Calculated properties

Task: estimate the DFT (r2SCAN) result for Y$_5$CaS$_6$ (C2/m, No. 12).
Answer: colour CIELAB (L*) 88, colour CIELAB (a*) -7, colour CIELAB (b*) 53 and colour CIELAB (C*) 53

Task: estimate the r2SCAN+rVV10 result for AuGeTe (P2$_1$/c, No. 14).
Answer: colour CIELAB (L*) 77, colour CIELAB (a*) 0.00, colour CIELAB (b*) -1 and colour CIELAB (C*) 1